First-principles data

Calculations on MnPtSbO6 [Pc] with r2SCAN+U and HSE06 yield a static dielectric constant of 11.4.

Calculations on Mn2ZnN (manganese zinc nitride) [C2/m] with DFT-r2SCAN yield a resistivity times mean free path along worst axis of 45.0 ×10⁻¹⁶ Ω m².

With DFT-r2SCAN, we obtain for intermetallic ScMg2Ga3 [P4/mmm] an interband ε2 (3 eV) of 18 and an interband ε2 (5 eV) of 3.3.

Calculations on Ca5As3F [I4/mcm] with DFT-r2SCAN yield a volume of 23.9 Å³/atom.

Calculations on a neutral native strontium interstitial in intermetallic SrIn8 [I4/mmm] (27-atom cell) with DFT-PBEsol (remark: doubtful: the cells may differ in a second way, such as a distortion that only some of them made, so their differences needn't come from the stated change) yield a density of states within about 0.4 eV of the Fermi level of 0.445 states/eV per atom.

With r2SCAN+rVV10 shifted to the HSE06 gap, we obtain for HgH2F5 [P1] a refractive index at long wavelengths of 1.73, an electronic permittivity of 2.98, a refractive index at 589 nm of 1.88, a birefringence at long wavelengths of 0.423, a birefringence at 589 nm of 0.561 and an onset of direct absorption at 1 per μm of 2.33 eV.

With r2SCAN+rVV10, we obtain for Fm-3m Ni(100) on P4/nmm Ba2OTe(001) (remark: this method failed a lab check: work of separation) a work of separation of 1.10 J/m².

With DFT-PBEsol, we obtain for intermetallic BaMgZn2 [R3m] (remark: without LO-TO splitting) a highest zone-center phonon of 226 cm-1.

With DFT-HSE06, we obtain for a missing phosphorus atom in CuAu-ordered In0.5Ga0.5P a zero phonon line (hole capture at charge 0) of 1.27 eV, a relaxation energy (hole capture at charge 0) of 0.45 eV, a mean phonon energy (hole capture at charge 0) of 20 meV, a lower bound on the Huang Rhys factor (hole capture at charge 0) of 22.3, a classical barrier to nonradiative capture (hole capture at charge 0) of 0.36 eV and an emission peak if radiative (hole capture at charge 0) of 0.81 eV.

With DFT-r2SCAN, we obtain for intermetallic Pt3CuZn2 [P4/mmm] a states at the Fermi level per eV per atom of its element (Pt 5d) of 0.26, a states at the Fermi level per eV per atom of its element (Cu 3d) of 0.20 and a states at the Fermi level per eV per atom of its element (Zn 3d) of 0.009.

Calculations on GdOHSe [P21/m] with DFT-r2SCAN yield a field gradient Vzz (Gd) of 9.02 ×10²¹ V/m², a field gradient's asymmetry (Gd) of 0.26, a quadrupole coupling size (Gd) of 277 MHz, a highest NQR line (Gd) of 140 MHz, a field gradient Vzz (O) of 11.0 ×10²¹ V/m² and a field gradient's asymmetry (O) of 0.03.

Calculations on YRhSi (yttrium rhodium silicide) [P4/nmm] with DFT-r2SCAN yield a formation energy of -1.07 eV/atom.

With r2SCAN+rVV10, we obtain for CeCl3·7H2O [P-1] a site moments (Ce) of 0.96 μB.

With DFT-r2SCAN, we obtain for Ba5Ho8Zn4O21 [I4/m] an electron density of states mass of 3.2 m_e, an effective density of conduction states at 300 K of 1.5e+20 per cm³, a distance to the next conduction band of 0.24 eV, a hole mass of 1.5 m_e, a hole density of states mass of 2.2 m_e and an effective density of valence states at 300 K of 8.1e+19 per cm³.

Calculations on CoV(PO4)2 [P21/m] with r2SCAN+U yield a gap slope with pressure of -11.9 meV/GPa, a calculated gap slope with log volume of 0.71 eV, a log moment slope with log volume of 0.02 and a hydrostatic bulk modulus of 59.1 GPa.

Calculations on CuClF [Pmmn] with r2SCAN+rVV10 yield a calculated band gap of 1.24 eV.

Calculations on the α-quartz beryllium fluoride (10-11) surface with r2SCAN+U yield a surface energy of 0.82 J/m2.

With DFT-r2SCAN, we obtain for bixbyite indium oxide a formation energy of -1.85 eV/atom. In experiments on it, the formation enthalpy is -221.3 kcal/mol (298 K).

With r2SCAN with spin–orbit coupling, we obtain for Na2Co(AsO4)(CO3) [P21/m] a valence spin splitting of 0.00 meV, a valence spin splitting coefficient α of 0.00 eV Å, a conduction spin splitting of 0.00 meV and a conduction spin splitting coefficient α of 0.00 eV Å.

Calculations on intermetallic CaY2ScBi4 [P2/m] with r2SCAN+rVV10 yield a states at the Fermi level per eV per atom of its element (Ca 3d) of 0.22, a states at the Fermi level per eV per atom of its element (Y 4d) of 0.20, a states at the Fermi level per eV per atom of its element (Sc 3d) of 0.23, a states at the Fermi level per eV per atom of its element (Bi 6s) of 0.003 and a states at the Fermi level per eV per atom of its element (Bi 6p) of 0.42.

Calculations on F on Te's site in SnGeTe2 [R3m] (site 3a at 0 0 0.78) with r2SCAN+rVV10 with HSE06 band edges (remark: further charges may be stable) yield a transition level above valence band (+1/-1) of 0.06 eV and a transition level below conduction band (+1/-1) of 0.23 eV.

Calculations on titanium-site tantalum in Ba2TiS4 (barium titanium sulfide) [Pnma] with r2SCAN+rVV10 with HSE06 band edges (remark: further charges may be stable) yield a zero phonon line (hole capture at charge 0) of 2.61 eV, a relaxation energy (hole capture at charge 0) of 0.44 eV, a mean phonon energy (hole capture at charge 0) of 32 meV, a lower bound on the Huang Rhys factor (hole capture at charge 0) of 13.5, a classical barrier to nonradiative capture (hole capture at charge 0) of 2.71 eV and an emission peak if radiative (hole capture at charge 0) of 2.17 eV.

With DFT-HSE06, we obtain for a (001) slab of YAgSe2 (yttrium silver selenide) [P-421m] (4.3 Å film) a mean distance to the nearest neighbour of 2.750 Å, a distance between the film's outermost nuclei of 2.699 Å and a shortest distance between two atoms of 2.750 Å.

Calculations on NaCl2 [C2/m] with DFT-PBEsol yield a lowest optical phonon at the zone centre (negative if imaginary) of 49.96 cm⁻¹.

Calculations on the TiB2/Ga2AsP(110) interface with DFT-r2SCAN yield an interface energy of 1.98 J/m².

Calculations on Sc3Al5O12 [Ia-3d] with DFT-r2SCAN yield a shear modulus of 112 GPa and a Young's modulus of 282 GPa.

With r2SCAN+rVV10, we obtain for Ti3Nb3W2O16 (titanium niobium tungsten oxide) [C2] a formation energy of -2.82 eV/atom.

With Boltzmann equation in PET-MAD, on a structure that the potential relaxed and DFT didn't, we obtain for HfZrCoIrSb2 [P3m1] (temperature: 300) a mean lattice thermal conductivity at 300 K by the Boltzmann equation in a learned potential of 8.20 W/(m K), a lattice thermal conductivity in its best direction at 300 K by the Boltzmann equation in a learned potential of 9.11 W/(m K), a lattice thermal conductivity in its worst direction at 300 K by the Boltzmann equation in a learned potential of 6.39 W/(m K), a ratio of the best direction's lattice thermal conductivity to the worst's at 300 K by the Boltzmann equation in a learned potential of 1.42, a mean lattice thermal conductivity with one isotope of each element at 300 K by the Boltzmann equation in a learned potential of 8.28 W/(m K) and a mean width of the phonons, as a share of their frequency, at 300 K by the Boltzmann equation in a learned potential of 0.50 %.

With r2SCAN with HSE06 band edges, we obtain for oxygen-site fluorine in potassium tellurite [P-3] (in the growth that favours it most) a formation energy with Fermi level at valence band top (charge +1) of -1.52 eV, a formation energy with Fermi level at valence band top (charge 0) of 1.65 eV and a formation energy with Fermi level at valence band top (charge -1) of 4.57 eV.

Calculations on hafnium-site bismuth in non-crystalline hafnium-silicon-oxygen (16.7 at.% Hf, 16.7 at.% Si and 66.7 at.% O) (mean over sites) with DFT-HSE06 (remark: this method missed its lab check; a learned potential made the glass; only 2 of 6 sites gave a value) yield a vertical level above valence band (charge 0 to +1) of 0.13 eV and a vertical level below conduction band (charge 0 to +1) of 5.85 eV.

With r2SCANh, we obtain for HgPt3O6 (mercury platinum oxide) [Cmmm] a magnetic moment of 0.00 μB/atom.

With r2SCAN+rVV10, we obtain for La2BiTe (lanthanum bismuth telluride) [R-3m] an interband ε2 (3 eV) of 9.6 and an interband ε2 (5 eV) of 11.